crystal  symmetry  system  functional  binding energy below the valence band edge [eV]  binding energy shift ΔE_B [eV]  core-level binding energy shift due to initial-state effects [eV]  final-state screening contribution to the chemical shift [eV]
ordered InAs0.25P0.75  P-43m  As 3d core-level photoemission, reference: arsenic, in space group 166  r2SCAN  40.01  -1.69  -1.93  0.25